Simulation summary

According to r²SCAN+U, La2MnTiO6 (P21/c) has an electrons per atom (filled shells, La 5d) of 1.2, a band centre from the valence band top (filled shells, La 5d) of -3.99 eV, an electrons per atom (filled shells, La 4f) of 0.2, a band centre from the valence band top (filled shells, La 4f) of -3.01 eV, an electrons per atom (filled shells, Mn 3d) of 5.2 and a band centre from the valence band top (filled shells, Mn 3d) of -2.46 eV.